Simulation summary

DFT (r2SCAN) gives MgCs4IBr5 (space group Cc, no. 9) a ρ of 3.83 g cm⁻³, an energy relative to the most stable decomposition products of 21 meV atom⁻¹ and a cohesive energy (E_coh) of 3.03 eV/atom.

DFT (LDA) predicts that a sheet of WPBr (space group R3m) (1 layer) has a calculated direct band gap of 0.355 eV.

DFT (r2SCAN) predicts that PbDy2Si2S8 (space group C2/c) has a mean atomic volume of 23 Å³ per atom.

DFT (r2SCAN) gives Pd3GdAs2 (space group C2/m, no. 12) (remark: the magnetic order is undecided) a maximum on-site magnetic moment of 7.07 μ_B, a μ0M of 0.00 T, an unsigned degree of spin polarisation at EF of 0.0 % and an E(lowest non-FM order) − E(FM) of -2 meV per magnetic atom.